{"formula": "C3Lu2N6", "sg": "R-3c, no. 167", "case": "free holes", "xc": "r2SCAN with spin–orbit coupling", "Seebeck coefficient at 300 K (doping 1e+18 per cm³) [μV/K]": 724, "Seebeck coefficient at 300 K (doping 1e+19 per cm³) [μV/K]": 526, "Seebeck coefficient at 300 K (doping 1e+20 per cm³) [μV/K]": 329, "Seebeck coefficient at 300 K (doping 1e+21 per cm³) [μV/K]": 145}
{"formula": "KNiF5", "sg": "P21/c", "xc": "Boltzmann equation in r2SCAN", "share of the lattice thermal conductivity that is tunnelling between modes at 300 K by the Boltzmann equation in r2SCAN [%]": 25.00, "ratio of the best direction's lattice thermal conductivity to the worst's at 300 K by the Boltzmann equation in r2SCAN": 1.91, "lattice thermal conductivity in its worst direction at 300 K by the Boltzmann equation in r2SCAN [W/(m K)]": 0.62, "mean width of the phonons, as a share of their frequency, at 300 K by the Boltzmann equation in r2SCAN [%]": 3.90, "mean lattice thermal conductivity in r2SCAN at 300 K [W/(m K)]": 0.90}
{"formula": "BaSe8V6", "sg": "R-3, no. 148", "xc": "DFT-r2SCAN", "remark": "With all its spins parallel, the crystal lies 142 meV per spin above this order in r2SCAN, which is far more than in the model. So its spins don't follow the model, and none of these values can be relied on", "magnon bandwidth [meV]": 194}
{"formula": "orthorhombic CoB(001)/TaN(10-10) [P-62m]", "xc": "r2SCAN+rVV10", "work of separation [J/m²]": 4.90, "shortest distance across [Å]": 1.47, "contact potential [eV]": 1.11}
{"formula": "VSi2–Cd2SeTe(110) interface", "xc": "r2SCAN with HSE06 band edges", "remark": "this method failed a lab check: a barrier's change between two contacts on one III–V crystal; this method failed a lab check: a barrier's change between two nitrides or other such compounds on Si or Ge", "electron barrier [eV]": -0.0342, "hole barrier [eV]": 1.13}
{"formula": "O3PbS2", "sg": "Pbca, no. 61", "xc": "DFT-HSE06", "calculated least direct gap [eV]": 4.81, "calculated band gap with spin-orbit coupling [eV]": 4.12, "calculated least direct gap with spin-orbit coupling [eV]": 4.12}
{"formula": "CeRb2Sc2Se6", "sg": "C2/m, no. 12", "xc": "r2SCAN+rVV10", "energy of formation [eV/atom]": -1.86}
{"formula": "Na2CdNiF6", "sg": "P21/c", "xc": "DFT-HSE06", "sizes of the largest moments within atomic spheres (Ni) [μB]": 1.76}
{"formula": "C16H14O6Zn", "sg": "P2_1, no. 4", "xc": "r2SCAN with spin–orbit coupling", "valence spin splitting [meV]": 0.00, "conduction spin splitting [meV]": 0.00}
{"formula": "GaBP2", "sg": "P-4m2", "xc": "MN12-SX", "calculated smallest direct gap [eV]": 1.478}
{"formula": "Pnma Ca2Ge(001) on I4/mmm Ba2ZrS4(001)", "xc": "r2SCAN+rVV10", "work of separation [J/m²]": 0.84, "shortest distance across [Å]": 2.72, "interface dipole [eV]": -0.23}
{"formula": "Tm3Pd4Ge4", "sg": "Immm", "xc": "DFT-r2SCAN", "permittivity at 633 nm (ε1)": 7.0, "permittivity at 633 nm (ε2)": 16}
{"formula": "TiGeMoO6", "sg": "Pc", "xc": "DFT-HSE06", "volume [Å³/atom]": 10.2}
{"formula": "amorphous HfO2", "case": "interstitial Cu, mean over sites", "xc": "DFT-HSE06", "remark": "this method failed its lab check; a learned potential made the glass", "transition level above valence band (+3/+2) [eV]": 0.71, "transition level below conduction band (+3/+2) [eV]": 4.91, "transition level above valence band (+2/+1) [eV]": 2.04, "transition level below conduction band (+2/+1) [eV]": 3.58, "transition level above valence band (+1/0) [eV]": 4.84, "transition level below conduction band (+1/0) [eV]": 0.78}
{"formula": "BrCsO4", "sg": "I4_1/amd, no. 141", "xc": "DFT-r2SCAN", "r2SCAN gap without the coupling [eV]": 4.22}
{"formula": "AgCdScTe3", "sg": "P1, no. 1", "xc": "DFT-PBEsol", "remark": "doubtful", "mean electronic relative permittivity": 8.922, "long-wavelength refractive index (mean over directions)": 2.987}